First-principles data

Task: estimate the GGA-PBEsol result for WMgSe4 (P2/c).
Answer: conventional cell volume (Z = 2) 277.0 Å³

Task: estimate the r2SCAN+rVV10 result for InNi2Dy2 (P4/mbm).
Answer: conventional cell volume 192.5 Å³ and number of atoms in the cell 10

Task: estimate the SCAN result for Nb2WAl (P4/mmm).
Answer: conventional cell volume 67.26 Å³ and number of atoms in the cell 4

Task: estimate the r²SCAN result for HfTi5In2 (Cmmm).
Answer: conventional cell volume 299.2 Å³, number of formula units Z 2 and volume per atom 18.70 Å³

Q: What does HSE give for RuNiSrGe2 (F222)?
A: The conventional cell volume is 367.8 Å³, the number of formula units Z is 4 and the volume per atom is 18.39 Å³.

Task: estimate the r²SCAN result for Ga3FeSr2 (P6_3/mmc).
Answer: conventional cell volume (12 atoms) 270.6 Å³

Task: estimate the optB86b-vdW result for BiAgI (P-3m1).
Answer: conventional cell volume (Z = 4) 444.0 Å³

Task: estimate the r²SCAN result for BaNiTe3 (C2/m).
Answer: conventional cell volume (150 atoms) 4662 Å³

Task: estimate the GGA-PBEsol result for La4Y2Sn3N2 (Imm2).
Answer: conventional cell volume 598.0 Å³, number of atoms in the cell 22 and volume per atom 27.18 Å³

Q: What does PET-OMat-S (machine-learned potential) give for B2Al2NP3 (P3m1)?
A: The conventional cell volume is 108.7 Å³, the number of atoms in the cell is 8 and the volume per atom is 13.59 Å³.

Q: What does rVV10 give for zirconium(III) chloride (P6_3/mcm)?
A: The conventional cell volume is 210.4 Å³ and the number of atoms in the cell is 8.

Task: estimate the r2SCAN+rVV10 result for Cs2LaNdSe4 (P2/m).
Answer: conventional cell volume 279.7 Å³ and number of formula units Z 1